Computed values

Calculations on Cs5YBi4Te10 [C2/m] with r2SCAN+rVV10 yield a magnetic moment per formula unit of 0.00 μB.

Calculations on intermetallic LaFeNi2 [R-3m] with DFT (r2SCAN) yield a magnetic moment per formula unit of 0.00 μB.

Calculations on Co2HfO4 (cobalt hafnium oxide) [P4_1] with PBE+U yield a magnetic moment per formula unit of 0.00 μB.

Calculations on Rb2IrCl2F4 [C2/m] with DFT (r2SCAN) yield a magnetic moment per formula unit of 0.00 μB.